AlCr₅ in C2/m, No. 12 | PET-OMat-S (machine-learned potential) | volume of the conventional unit cell (Z = 2) 144.2 Å³
SiSe in Cmc2₁, No. 36 | rev-vdW-DF2 | volume of the conventional unit cell (Z = 4) 194.3 Å³
ScCu2AlO4 in P-3m1 | r2SCAN | unit cell volume (8 atoms) 90.46 Å³
AlRh₅Ca₂P₂ in P4/mbm, No. 127 | r2SCAN | volume of the conventional unit cell 313.0 Å³ | number of formula units Z 2
K2ZrAs2O6 in R-3m | r2SCANh | cell volume (hexagonal axes) 515.8 Å³ | number of atoms in the cell 33
AlGaIn₂S₆ in Cm, No. 8 | PET-MAD-S 1.6 (machine-learned potential) | volume of the unit cell (20 atoms) 446.2 Å³
Al₄CuNi₃ in Cmmm, No. 65 | MACE-MPA-0 (machine-learned potential) | unit cell volume 195.6 Å³ | number of atoms in the cell 16
PtNi3Al4 in I4/mmm | r2SCAN | cell volume V 199.3 Å³ | number of atoms in the cell 16 | volume per atom 12.46 Å³
brucite-type H₂NiO₂ | rev-vdW-DF2 | volume of the conventional unit cell 38.02 Å³ | number of atoms in the cell 5
Ti₂GeO₂ in I-4m2, No. 119 | SevenNet-0+D3(BJ) (machine-learned potential) (remark: doubtful: it relaxed to a cell whose proportions differ from the given one's by over 8%) | unit cell volume 158.2 Å³ | number of atoms in the cell 10
InPbCsCl₆ in P312, No. 149 | AM05 | conventional cell volume 339.0 Å³ | number of formula units Z 1
Sc5As4Te in Immm | r2SCAN | cell volume V (20 atoms) 431.0 Å³
MgBaAsF in P4/nmm, No. 129 | vdW-DF-cx | unit cell volume (Z = 2) 181.6 Å³ | volume per atom 22.70 Å³
La2RuAlO6 in P4/mmm | r2SCAN | unit cell volume (10 atoms) 116.6 Å³ | volume per atom 11.66 Å³
Al₅NAs₂Sb₂ in R3m, No. 160 | MS1 | unit-cell volume (hexagonal axes, 30 atoms) 691.6 Å³ | volume per atom 23.05 Å³
Ti₃Sr₂O₈ in C2/m, No. 12 | r2SCAN | unit cell volume 306.8 Å³ | number of atoms in the cell 26
Hg2Zn3S4Te in Cm | Stillinger-Weber (force field) | cell volume V 473.5 Å³ | number of atoms in the cell 20
AlYO₃ in R-3, No. 148 | LDA | cell volume V (hexagonal axes) 327.7 Å³ | number of atoms in the cell 30 | volume per atom 10.92 Å³
TcLiO₃ in R3c, No. 161 | r2SCAN | cell volume (hexagonal axes) 294.9 Å³ | number of atoms in the cell 30
Na2TaVSe4 in P-6m2 | MACE-MPA-0 (machine-learned potential) | cell volume 164.7 Å³ | number of atoms in the cell 8
Hf₂CaBaO₆ in I-42m, No. 121 | PBE | unit cell volume 279.2 Å³ | number of formula units Z 2
InBi₂SbSe₆ in R3m, No. 160 | LDA | unit cell volume (hexagonal axes, 30 atoms) 797.7 Å³
Zn₂RbI₅ in C2, No. 5 | r2SCAN | conventional cell volume 672.6 Å³ | number of atoms in the cell 16
AlCuAg₂ in C2/c, No. 15 | PBEsol | unit cell volume (Z = 8) 475.3 Å³